{"compound": "InGaBP3", "space_group": "Cm, #8", "method": "DFT-r2SCAN", "cell volume (12 atoms) [Å³]": 222.7}
{"compound": "ZrSe3 (zirconium selenide)", "space_group": "P2_1/m, #11", "method": "rev-vdW-DF2", "unit cell volume [Å³]": 190.8, "number of formula units Z": 2}
{"compound": "CdPb2HgSTe3", "space_group": "Pm", "method": "r2SCAN-L", "unit cell volume [Å³]": 298.1, "number of formula units Z": 1}
{"compound": "InAlN2 (indium aluminum nitride)", "space_group": "P3m1, #156", "method": "DFT-r2SCAN", "conventional cell volume (4 atoms) [Å³]": 51.75, "volume per atom [Å³]": 12.94}